Computed values

Crystal & Space group & Case & Functional & Remark & Formation energy with the Fermi level at midgap [eV] \\
\hline
Tl3BS3 & P21/m & Tl vacancy, site 2e at 0.17 0.25 0.02, in the growth that favours it most & r2SCAN with HSE06 band edges & further charges may be stable & 0.16 \\
Cu₂ZnSiSe₂S₂ & C2, monoclinic & Se vacancy defect, at the chemical potential limit most favorable to the defect & r2SCAN with HSE06 band edges & - & 2.26 \\
Ca₂MgAs₂ & Cmc2₁, orthorhombic & Nd incorporated on the Ca sublattice, 4a site (0, 0.2, 0.34), most favorable growth conditions for the defect & r2SCAN+rVV10 with HSE06 band edges & - & 0.28 \\
strontium tellurate (SrTeO₄) & Pbcn, orthorhombic & La incorporated on the Sr sublattice, at the chemical potential limit most favorable to the defect & r2SCAN with HSE06 band edges & - & -0.35 \\
ZnRh2Se4 & Fd-3m & interstitial H, in the growth that favours it most & r2SCAN with HSE06 band edges & further charges may be stable & 1.71 \\
C10H16N2O7 & P1 & N vacancy, site 1a at 0.05 0.52 0.8, in equilibrium with the phases into which the crystal would decompose & r2SCAN+rVV10 with HSE06 band edges & - & 1.33 \\
Bi₄Ta₂O₁₁ & P-1, triclinic & Ta vacancy defect, Wyckoff 2i, x = 0.41, y = 0.2, z = 0.69, growth conditions giving the defect its lowest formation energy & r2SCAN with HSE06 band edges & - & 2.22 \\
Y₂ZnS₄ & Pnma, orthorhombic & Li incorporated on the Zn sublattice, at the chemical potential limit most favorable to the defect & r2SCAN with HSE06 band edges & further charges may be stable & -0.02 \\
wurtzite beryllia & P6₃mc, hexagonal & Cl incorporated on the O sublattice, at the chemical potential limit most favorable to the defect & r2SCAN with HSE06 band edges & - & 2.86 \\
magnesium germanium nitride (MgGeN₂) & I-42d, tetragonal & O incorporated on the N sublattice, in equilibrium with the host's decomposition products & r2SCAN with HSE06 band edges & further charges may be stable & 1.36 \\
beta-Li3PO4 & Pmn21 & N on O's site, site 4b at 0.21 0.69 0.4, in the growth that favours it most & r2SCAN with HSE06 band edges & - & 1.57 \\
Sr4Cu2O7 & P21/c & F on O's site, site 4e at 0.31 0.73 0.19, in equilibrium with the phases into which the crystal would decompose & r2SCAN with HSE06 band edges & further charges may be stable & 0.49 \\